Computed values

We ran PET-MAD-S 1.6 (machine-learned potential) on AlBNAs [P3m1] and found that its cell volume is 156.8 Å³ and its number of atoms in the cell is 12.

When Co2SiGe [Cm] is calculated with DFT (PBEsol), the volume of the conventional unit cell (16 atoms) is 194.3 Å³.